Simulation summary

According to r2SCAN meta-GGA, CFeHf (space group P-62m) has an average Bader volume of Hf of 11.4 Å³, an average Bader volume of Fe of 11.0 Å³ and an average Bader volume of C of 11.2 Å³. According to r2SCAN meta-GGA, MgSc2Sn2 (space group P4/mbm) has an average Bader volume of Sc of 13.9 Å³, an average Bader volume of Mg of 10.2 Å³ and an average Bader volume of Sn of 39.3 Å³. According to r2SCAN+rVV10, C7H13IO5 (space group C2) has an average Bader volume of C of 7.7 Å³, an average Bader volume of H of 4.6 Å³, an average Bader volume of O of 15.6 Å³ and an average Bader volume of I of 45.5 Å³. At the r2SCAN meta-GGA level, PtRhSi2Zn4 (space group P-6m2) shows an average Bader volume of Rh of 18.7 Å³, an average Bader volume of Pt of 22.6 Å³, an average Bader volume of Zn of 12.5 Å³ and an average Bader volume of Si of 13.2 Å³. At the r2SCAN meta-GGA level, As2GaIn2Ni7 (space group C2/m) shows an average Bader volume of Ni of 12.4 Å³, an average Bader volume of In of 18.9 Å³, an average Bader volume of Ga of 11.3 Å³ and an average Bader volume of As of 19.0 Å³. At the r2SCAN+rVV10 level, La6Bi3As2Te (space group C2/m) shows an average Bader volume of La of 24.4 Å³, an average Bader volume of Bi of 45.5 Å³, an average Bader volume of As of 38.1 Å³ and an average Bader volume of Te of 42.4 Å³. At the r2SCAN meta-GGA level, Ta2VMn (space group P4/mmm) shows an average Bader volume of Ta of 16.8 Å³, an average Bader volume of V of 12.4 Å³ and an average Bader volume of Mn of 14.1 Å³. According to r2SCAN meta-GGA, As2TiY (space group R-3m) has an average Bader volume of Y of 15.1 Å³, an average Bader volume of Ti of 11.0 Å³ and an average Bader volume of As of 28.3 Å³. According to r2SCAN meta-GGA, BaCrSe2F (space group P21/m) has an average Bader volume of Ba of 26.1 Å³, an average Bader volume of Cr of 10.6 Å³, an average Bader volume of Se of 32.3 Å³ and an average Bader volume of F of 13.8 Å³. At the r2SCAN meta-GGA level, CsRh5Se8 (space group C2/m) shows an average Bader volume of Cs of 35.0 Å³, an average Bader volume of Rh of 15.6 Å³ and an average Bader volume of Se of 24.2 Å³. According to r2SCAN meta-GGA, AlCaH6Na (space group F-43m) has an average Bader volume of Na of 8.7 Å³, an average Bader volume of Ca of 13.5 Å³, an average Bader volume of Al of 4.1 Å³ and an average Bader volume of H of 10.8 Å³. At the r2SCAN meta-GGA level, AuGeSc (space group P-6m2) shows an average Bader volume of Sc of 11.3 Å³, an average Bader volume of Au of 24.9 Å³ and an average Bader volume of Ge of 19.6 Å³.